[r²SCAN+rVV10 with HSE06 band edges] antifluorite sodium selenide, O_Se: zero-phonon line for electron capture in charge state +1 = 2.44 eV, lattice relaxation energy for electron capture by the +1 charge state = 0.83 eV, mean phonon energy Eph for capture of an electron by the +1 charge state = 21 meV, lower bound on the electron–phonon coupling strength (Huang–Rhys S) for electron capture at defect charge +1 = 38.7, classical electron capture barrier ΔEb (initial charge +1) = 0.78 eV, vertical emission energy for radiative electron capture by the +1 state = 1.61 eV
[r²SCAN with HSE06 band edges] ordered Ga1.75Al0.25O3 in P-1, N_O, 2i site at (0.29, 0.06, 0.28): zero-phonon line for electron capture in charge state 0 = 2.52 eV, lattice relaxation energy for electron capture by the 0 charge state = 1.23 eV, mean phonon energy Eph for capture of an electron by the 0 charge state = 62 meV, lower bound on the electron–phonon coupling strength (Huang–Rhys S) for electron capture at defect charge 0 = 19.8, classical electron capture barrier ΔEb (initial charge 0) = 0.34 eV, vertical emission energy for radiative electron capture by the 0 state = 1.29 eV
[r²SCAN with HSE06 band edges] SrBiO2Br in Cmcm, Sr_Bi (remark: further charges may be stable): zero-phonon line for electron capture in charge state 0 = 3.18 eV, lattice relaxation energy for electron capture by the 0 charge state = 1.31 eV, mean phonon energy Eph for capture of an electron by the 0 charge state = 42 meV, lower bound on the electron–phonon coupling strength (Huang–Rhys S) for electron capture at defect charge 0 = 30.9, classical electron capture barrier ΔEb (initial charge 0) = 0.66 eV, vertical emission energy for radiative electron capture by the 0 state = 1.87 eV
[r²SCAN with HSE06 band edges] MgZnO2 in R-3m, O vacancy (remark: further charges may be stable): ZPL position for hole capture by a center of charge +1 = 2.68 eV, lattice relaxation energy for hole capture by the +1 charge state = 0.97 eV, mean energy of the phonons coupled to hole capture by a centre of charge +1 = 53 meV, Huang–Rhys factor S (lower bound, hole capture, q = +1) = 18.4, classical activation energy for non-radiative capture of a hole by the defect with charge +1 = 0.76 eV, emission peak energy for radiative hole capture in charge state +1 = 1.71 eV